{"compound": "τ-manganese aluminum", "system": "for T = 600 K", "method": "r2SCAN", "remark": "metallic, and in good metals electrons carry most of the heat; by PBEsol, their part is 52 W/(m K) at 300 K; the lattice part leaves out scattering by electrons, so may be too high", "lattice component of thermal conductivity (κ_l) [W m⁻¹ K⁻¹]": 12, "lattice thermal conductivity κ_pure of isotopically pure material [W m⁻¹ K⁻¹]": 12, "polycrystalline lattice thermal conductivity (100 nm grain size) [W m⁻¹ K⁻¹]": 10, "thermal diffusivity of the lattice [mm²/s]": 4.2, "C_V [MJ/(m³ K)]": 2.90, "heat-capacity-weighted anharmonic phonon linewidth as a percentage of frequency": 1.4}
{"compound": "NiVB₂O₆", "space_group": "No. 2", "system": "for T = 600 K", "method": "r2SCAN+U", "κ_lat (a axis) [W m⁻¹ K⁻¹]": 7.2, "lattice thermal conductivity along the b axis [W m⁻¹ K⁻¹]": 7.2, "LTC along the c-axis [W m⁻¹ K⁻¹]": 6.0}
{"compound": "Mg₂Ca₂As₂O", "space_group": "No. 139", "system": "for T = 600 K", "method": "r2SCAN", "κ_lat (a axis) [W m⁻¹ K⁻¹]": 4.3, "lattice thermal conductivity along the b axis [W m⁻¹ K⁻¹]": 4.3, "LTC along the c-axis [W m⁻¹ K⁻¹]": 2.3}
{"compound": "YLaTe₃", "space_group": "No. 63", "system": "for T = 300 K", "method": "r2SCAN+rVV10", "lattice component of thermal conductivity (κ_l) [W m⁻¹ K⁻¹]": 1.4, "lattice thermal conductivity κ_pure of isotopically pure material [W m⁻¹ K⁻¹]": 1.4, "polycrystalline lattice thermal conductivity (100 nm grain size) [W m⁻¹ K⁻¹]": 1.1, "thermal diffusivity of the lattice [mm²/s]": 1.2, "C_V [MJ/(m³ K)]": 1.20, "heat-capacity-weighted anharmonic phonon linewidth as a percentage of frequency": 2.1}
{"compound": "Ga₄MnZnS₈", "space_group": "No. 81", "system": "for T = 600 K", "method": "r2SCAN", "lattice component of thermal conductivity (κ_l) [W m⁻¹ K⁻¹]": 5.3, "lattice thermal conductivity κ_pure of isotopically pure material [W m⁻¹ K⁻¹]": 5.3, "polycrystalline lattice thermal conductivity (100 nm grain size) [W m⁻¹ K⁻¹]": 3.1, "thermal diffusivity of the lattice [mm²/s]": 2.8, "C_V [MJ/(m³ K)]": 1.88, "heat-capacity-weighted anharmonic phonon linewidth as a percentage of frequency": 2.2}
{"compound": "AlSr₃HO₄", "space_group": "No. 140", "system": "for T = 300 K", "method": "r2SCAN", "κ_lat (a axis) [W m⁻¹ K⁻¹]": 2.0, "lattice thermal conductivity along the b axis [W m⁻¹ K⁻¹]": 2.0, "LTC along the c-axis [W m⁻¹ K⁻¹]": 2.2}
{"compound": "olivine-type Ca₂GeS₄", "system": "for T = 300 K", "method": "r2SCAN+rVV10", "lattice component of thermal conductivity (κ_l) [W m⁻¹ K⁻¹]": 3.7, "lattice thermal conductivity κ_pure of isotopically pure material [W m⁻¹ K⁻¹]": 3.8, "polycrystalline lattice thermal conductivity (100 nm grain size) [W m⁻¹ K⁻¹]": 2.5, "thermal diffusivity of the lattice [mm²/s]": 2.5, "C_V [MJ/(m³ K)]": 1.49, "heat-capacity-weighted anharmonic phonon linewidth as a percentage of frequency": 1.6}
{"compound": "double perovskite strontium yttrium ruthenate", "system": "for T = 600 K", "method": "r2SCAN", "κ_lat (a axis) [W m⁻¹ K⁻¹]": 1.7, "lattice thermal conductivity along the b axis [W m⁻¹ K⁻¹]": 1.7, "LTC along the c-axis [W m⁻¹ K⁻¹]": 1.8}
{"compound": "CuAlGeS4", "space_group": "I-4", "system": "at 300 K", "method": "r2SCAN", "κ_lat (a axis) [W m⁻¹ K⁻¹]": 8.4, "lattice thermal conductivity along the b axis [W m⁻¹ K⁻¹]": 8.4, "LTC along the c-axis [W m⁻¹ K⁻¹]": 11}
{"compound": "NbOCl3", "space_group": "P-421m", "system": "at 300 K", "method": "r2SCAN+rVV10", "LTC along the c-axis [W m⁻¹ K⁻¹]": 4.7}
{"compound": "AlGaBeSe₄", "space_group": "No. 82", "system": "for T = 600 K", "method": "r2SCAN", "lattice component of thermal conductivity (κ_l) [W m⁻¹ K⁻¹]": 6.1, "lattice thermal conductivity κ_pure of isotopically pure material [W m⁻¹ K⁻¹]": 6.2, "polycrystalline lattice thermal conductivity (100 nm grain size) [W m⁻¹ K⁻¹]": 3.6, "thermal diffusivity of the lattice [mm²/s]": 3.4, "C_V [MJ/(m³ K)]": 1.78, "heat-capacity-weighted anharmonic phonon linewidth as a percentage of frequency": 1.7}
{"compound": "SrCa3S4", "space_group": "Cmmm", "system": "at 600 K", "method": "r2SCAN", "lattice component of thermal conductivity (κ_l) [W m⁻¹ K⁻¹]": 4.8, "lattice thermal conductivity κ_pure of isotopically pure material [W m⁻¹ K⁻¹]": 4.9, "polycrystalline lattice thermal conductivity (100 nm grain size) [W m⁻¹ K⁻¹]": 3.3, "thermal diffusivity of the lattice [mm²/s]": 2.9, "C_V [MJ/(m³ K)]": 1.68, "heat-capacity-weighted anharmonic phonon linewidth as a percentage of frequency": 2.5}
{"compound": "Sr₂AgB₂O₆", "space_group": "No. 12", "system": "for T = 300 K", "method": "r2SCAN", "κ_lat (a axis) [W m⁻¹ K⁻¹]": 1.3, "lattice thermal conductivity along the b axis [W m⁻¹ K⁻¹]": 3.1, "LTC along the c-axis [W m⁻¹ K⁻¹]": 3.0}
{"compound": "Sc₁₁Ge₁₀", "space_group": "No. 139", "system": "for T = 600 K", "method": "r2SCAN", "remark": "metallic, and in good metals electrons carry most of the heat; the lattice part leaves out scattering by electrons, so may be too high", "κ_lat (a axis) [W m⁻¹ K⁻¹]": 1.3, "lattice thermal conductivity along the b axis [W m⁻¹ K⁻¹]": 1.3, "LTC along the c-axis [W m⁻¹ K⁻¹]": 0.99}
{"compound": "AlCaSiH", "space_group": "No. 156", "system": "for T = 300 K", "method": "r2SCAN", "κ_lat (a axis) [W m⁻¹ K⁻¹]": 9.3, "lattice thermal conductivity along the b axis [W m⁻¹ K⁻¹]": 9.3, "LTC along the c-axis [W m⁻¹ K⁻¹]": 6.6}
{"compound": "magnesium orthostannate", "space_group": "No. 55", "system": "for T = 300 K", "method": "r2SCAN", "κ_lat (a axis) [W m⁻¹ K⁻¹]": 9.1, "lattice thermal conductivity along the b axis [W m⁻¹ K⁻¹]": 9.1, "LTC along the c-axis [W m⁻¹ K⁻¹]": 13}
{"compound": "Mg2Cd3Se5", "space_group": "I-4m2", "system": "at 300 K", "method": "r2SCAN+rVV10", "κ_lat (a axis) [W m⁻¹ K⁻¹]": 5.2, "lattice thermal conductivity along the b axis [W m⁻¹ K⁻¹]": 5.2, "LTC along the c-axis [W m⁻¹ K⁻¹]": 3.8}
{"compound": "Fe₂Sr₃O₄Cl₂", "space_group": "No. 139", "system": "for T = 300 K", "method": "r2SCAN+U", "lattice component of thermal conductivity (κ_l) [W m⁻¹ K⁻¹]": 3.4, "lattice thermal conductivity κ_pure of isotopically pure material [W m⁻¹ K⁻¹]": 3.4, "polycrystalline lattice thermal conductivity (100 nm grain size) [W m⁻¹ K⁻¹]": 2.9, "thermal diffusivity of the lattice [mm²/s]": 1.6, "C_V [MJ/(m³ K)]": 2.20, "heat-capacity-weighted anharmonic phonon linewidth as a percentage of frequency": 3.0}
{"compound": "NaCrSi2O6", "space_group": "C2/c", "system": "at 300 K", "method": "r2SCAN+U", "κ_lat (a axis) [W m⁻¹ K⁻¹]": 7.8, "lattice thermal conductivity along the b axis [W m⁻¹ K⁻¹]": 8.5, "LTC along the c-axis [W m⁻¹ K⁻¹]": 12}
{"compound": "aluminum selenide", "space_group": "No. 9", "system": "for T = 600 K", "method": "r2SCAN", "κ_lat (a axis) [W m⁻¹ K⁻¹]": 2.3, "lattice thermal conductivity along the b axis [W m⁻¹ K⁻¹]": 2.0, "LTC along the c-axis [W m⁻¹ K⁻¹]": 3.2}
{"compound": "Al₂Ca₃As₄", "space_group": "No. 58", "system": "for T = 600 K", "method": "r2SCAN", "lattice component of thermal conductivity (κ_l) [W m⁻¹ K⁻¹]": 2.0, "lattice thermal conductivity κ_pure of isotopically pure material [W m⁻¹ K⁻¹]": 2.0, "polycrystalline lattice thermal conductivity (100 nm grain size) [W m⁻¹ K⁻¹]": 1.7, "thermal diffusivity of the lattice [mm²/s]": 1.2, "C_V [MJ/(m³ K)]": 1.68, "heat-capacity-weighted anharmonic phonon linewidth as a percentage of frequency": 2.7}
{"compound": "MgZnSe2", "space_group": "I-42d", "system": "at 300 K", "method": "r2SCAN+rVV10", "lattice component of thermal conductivity (κ_l) [W m⁻¹ K⁻¹]": 13, "lattice thermal conductivity κ_pure of isotopically pure material [W m⁻¹ K⁻¹]": 14, "polycrystalline lattice thermal conductivity (100 nm grain size) [W m⁻¹ K⁻¹]": 5.6, "thermal diffusivity of the lattice [mm²/s]": 8.2, "C_V [MJ/(m³ K)]": 1.60, "heat-capacity-weighted anharmonic phonon linewidth as a percentage of frequency": 0.85}
{"compound": "HfFeRuGe", "space_group": "F-43m", "system": "at 600 K", "method": "r2SCAN", "lattice component of thermal conductivity (κ_l) [W m⁻¹ K⁻¹]": 6.9, "lattice thermal conductivity κ_pure of isotopically pure material [W m⁻¹ K⁻¹]": 7.3, "polycrystalline lattice thermal conductivity (100 nm grain size) [W m⁻¹ K⁻¹]": 5.4, "thermal diffusivity of the lattice [mm²/s]": 2.4, "C_V [MJ/(m³ K)]": 2.88, "heat-capacity-weighted anharmonic phonon linewidth as a percentage of frequency": 1.0}
{"compound": "post-perovskite PtCaO₃", "system": "for T = 600 K", "method": "r2SCAN", "κ_lat (a axis) [W m⁻¹ K⁻¹]": 21, "lattice thermal conductivity along the b axis [W m⁻¹ K⁻¹]": 5.5, "LTC along the c-axis [W m⁻¹ K⁻¹]": 10}
{"compound": "CrBiTeO₆", "space_group": "No. 163", "system": "for T = 600 K", "method": "r2SCAN+U", "lattice component of thermal conductivity (κ_l) [W m⁻¹ K⁻¹]": 3.3, "lattice thermal conductivity κ_pure of isotopically pure material [W m⁻¹ K⁻¹]": 3.3, "polycrystalline lattice thermal conductivity (100 nm grain size) [W m⁻¹ K⁻¹]": 2.8, "thermal diffusivity of the lattice [mm²/s]": 1.1, "C_V [MJ/(m³ K)]": 2.97, "heat-capacity-weighted anharmonic phonon linewidth as a percentage of frequency": 2.5}
{"compound": "Cr₈FeZn₃S₁₆", "space_group": "No. 160", "system": "for T = 300 K", "method": "r2SCAN", "lattice component of thermal conductivity (κ_l) [W m⁻¹ K⁻¹]": 15, "lattice thermal conductivity κ_pure of isotopically pure material [W m⁻¹ K⁻¹]": 15, "polycrystalline lattice thermal conductivity (100 nm grain size) [W m⁻¹ K⁻¹]": 6.4, "thermal diffusivity of the lattice [mm²/s]": 7.4, "C_V [MJ/(m³ K)]": 2.05, "heat-capacity-weighted anharmonic phonon linewidth as a percentage of frequency": 0.65}
{"compound": "VNiMg₃₀O₃₂", "space_group": "No. 123", "system": "for T = 300 K", "method": "r2SCAN+U", "κ_lat (a axis) [W m⁻¹ K⁻¹]": 35, "lattice thermal conductivity along the b axis [W m⁻¹ K⁻¹]": 35, "LTC along the c-axis [W m⁻¹ K⁻¹]": 34}
{"compound": "Pt2SnSe6", "space_group": "C2/m", "system": "at 300 K", "method": "r2SCAN+rVV10", "κ_lat (a axis) [W m⁻¹ K⁻¹]": 2.5, "lattice thermal conductivity along the b axis [W m⁻¹ K⁻¹]": 32, "LTC along the c-axis [W m⁻¹ K⁻¹]": 18}
{"compound": "MgCaBaSbAs", "space_group": "No. 36", "system": "for T = 300 K", "method": "r2SCAN+rVV10", "lattice component of thermal conductivity (κ_l) [W m⁻¹ K⁻¹]": 2.1, "lattice thermal conductivity κ_pure of isotopically pure material [W m⁻¹ K⁻¹]": 2.1, "polycrystalline lattice thermal conductivity (100 nm grain size) [W m⁻¹ K⁻¹]": 1.5, "thermal diffusivity of the lattice [mm²/s]": 1.6, "C_V [MJ/(m³ K)]": 1.30, "heat-capacity-weighted anharmonic phonon linewidth as a percentage of frequency": 1.5}
{"compound": "zirconium disulfide", "space_group": "No. 166", "system": "for T = 300 K", "observed": "ZrS2 (P-3m1): thermal conductivity 2.22 W/(m K)", "method": "r2SCAN+rVV10", "κ_lat (a axis) [W m⁻¹ K⁻¹]": 16, "lattice thermal conductivity along the b axis [W m⁻¹ K⁻¹]": 16, "LTC along the c-axis [W m⁻¹ K⁻¹]": 2.4}
{"compound": "rhombohedral iron chlorine boracite", "system": "for T = 300 K", "method": "r2SCAN+U", "lattice component of thermal conductivity (κ_l) [W m⁻¹ K⁻¹]": 10, "lattice thermal conductivity κ_pure of isotopically pure material [W m⁻¹ K⁻¹]": 10, "polycrystalline lattice thermal conductivity (100 nm grain size) [W m⁻¹ K⁻¹]": 5.1, "thermal diffusivity of the lattice [mm²/s]": 4.2, "C_V [MJ/(m³ K)]": 2.40, "heat-capacity-weighted anharmonic phonon linewidth as a percentage of frequency": 0.83}
{"compound": "calcium pyroniobate", "space_group": "No. 2", "system": "for T = 300 K", "method": "r2SCAN", "lattice component of thermal conductivity (κ_l) [W m⁻¹ K⁻¹]": 2.6, "lattice thermal conductivity κ_pure of isotopically pure material [W m⁻¹ K⁻¹]": 2.6, "polycrystalline lattice thermal conductivity (100 nm grain size) [W m⁻¹ K⁻¹]": 2.1, "thermal diffusivity of the lattice [mm²/s]": 1.2, "C_V [MJ/(m³ K)]": 2.16, "heat-capacity-weighted anharmonic phonon linewidth as a percentage of frequency": 3.0}